First-principles data

When ZnAl2GeN4 [I-42m] (at T = 600 K) is calculated with r2SCAN meta-GGA, the percentage ratio of third-order to harmonic forces under classical thermal sampling is 19, the 4ph percentage of the scattering rate of heat-carrying modes is 6 and the percentage of lattice thermal conductivity from wave-like tunnelling is 1.
We ran r²SCAN+rVV10 shifted to the HSE06 gap on C7H9NO [Pc] and found that its RI (long-wavelength limit) is 1.76, its high-frequency dielectric constant ε∞ is 3.11, its index of refraction at 589 nm is 1.81, its optical birefringence (λ → ∞) is 0.263, its refractive-index anisotropy at 589 nm is 0.301 and its constringence is 23.
When lanthanum iodide (LaI3) [Cmcm] is calculated with r²SCAN+rVV10, the one-dimensional rms displacement of La atoms at 298 K is 0.119 Å and the one-dimensional rms displacement of I atoms at 298 K is 0.129 Å.
When PbZn4S4Te [R3m] (at the lattice parameters of CdZn4S4Te) is calculated with r2SCAN meta-GGA, the ⟨dNN⟩ is 2.368 Å and the average nearest-neighbor distance at the 4-coordinate Pb site is 2.751 Å.
When TeO2F2 [P4/mmm] is calculated with r²SCAN+D3(BJ), the a-axis lattice constant is 3.727 Å, the crystallographic density Dx is 3.710 g/cc and the ⟨dNN⟩ is 1.851 Å.
When Ta6PtIn [Pm-3] is calculated with r2SCAN meta-GGA, the NN Ta–Ta separation is 2.57 Å, the nearest-neighbour Ta–Pt distance is 2.91 Å and the nearest-neighbour Ta–In distance is 2.93 Å.
When nitrochlorobenzene (C6H4O2NCl) [P-1] is calculated with r²SCAN+rVV10, the average Bader volume of C is 8.6 Å3, the average Bader volume of H is 5.0 Å3, the average Bader volume of O is 16.8 Å3, the average Bader volume of N is 13.8 Å3 and the average Bader volume of Cl is 28.9 Å3.
We ran r²SCAN+U+rVV10 on Sn2VBr6 [P21/c] and found that its Curie point Tc is 1.3 K, its mean-field transition temperature TMF is 1.8 K, its paramagnetic Curie temperature θp is 1.8 K, its energy width of the spin-wave spectrum is 0.48 meV, its Dsw is 2.3 meV Å² and its exchange constant A is 0.01 pJ/m.
When Ga2Se2Te [I41md] (+1.5% (100) biaxial strain) is calculated with HSE06 hybrid DFT, the calculated min. direct gap is 2.521 eV.
When MgNpBr6 [C2/m] is calculated with r²SCAN+rVV10, the Mg-site Vzz is 0.97 ×10²¹ V/m², the ηQ(Mg) is 0.03, the size of the Mg NMR quadrupolar coupling CQ is 4.68 MHz and the highest NQR transition frequency for Mg is 1.40 MHz.
We ran r²SCAN with HSE06 band edges on Mg on Sn's site in Cu2MgSnSe4 [I-4] (remark: further charges may be stable) and found that its no. of unpaired e⁻ (charge -1) is 1 and its no. of unpaired e⁻ (charge -2) is 0.00.
When Ba4CrTa3O12 [Im-3m] is calculated with r²SCAN+U, the average Bader volume of Ba is 20.9 Å3, the average Bader volume of Cr is 8.2 Å3, the average Bader volume of Ta is 9.6 Å3 and the average Bader volume of O is 12.4 Å3.